[DFT-PBE] SbGaN2 (space group R3m): cell volume (hexagonal axes) = 205.5 Å³, number of formula units Z = 3
[DFT-PBEsol] TbB₄ (terbium tetraboride) (space group P4/mbm): cell volume V = 200.0 Å³, number of formula units Z = 4
[HSEsol] Sr2SnSiN4 (space group P21): unit cell volume = 231.4 Å³, number of formula units Z = 2
[DFT (LDA)] RuTaN (space group P4/nmm): volume of the unit cell = 69.07 Å³, number of formula units Z = 2
[DFT-r2SCAN] LaZn2NbN4 (space group P3121): volume of the unit cell (24 atoms) = 331.0 Å³
[DFT-r2SCAN] MoTa (space group P4/nmm): unit cell volume (Z = 2) = 66.80 Å³, volume per atom = 16.70 Å³
[r2SCAN-L] pyrite-type GeN₂: unit cell volume = 104.0 Å³, number of formula units Z = 4
[MACE-MPA-0 (machine-learned potential)] Zn₇Se₅Te₂ (space group R3m): unit cell volume (hexagonal axes, 42 atoms) = 1068 Å³